Calculated properties

## PbSnS$_2$ (Pmc2$_1$, #26)
r2SCAN+rVV10 results
conventional cell volume (8 atoms): 201.7 Å³
volume per atom: 25.21 Å³

## K2BeGeTe4 (I-42m)
r2SCAN+rVV10 results
unit cell volume (16 atoms): 485.1 Å³

## BeCo (Pm$\bar{3}$m, #221)
PBE results
cell volume V (2 atoms): 17.40 Å³

## Sb4N6Se (Pnnm)
r2SCAN+D4 results
unit cell volume (22 atoms): 444.9 Å³